{"formula": "rhombohedral ScNiCu₂ intermetallic", "sg": "R-3m", "xc": "r²SCAN", "mean formation energy of a set of vacancies [eV]": 1.26}
{"formula": "hexagonal Hf₄AlB₂Te", "sg": "P-6m2", "xc": "GGA-PBEsol", "lowest q = 0 optical phonon frequency ν_opt (minus sign if imaginary) [cm^-1]": 58.03}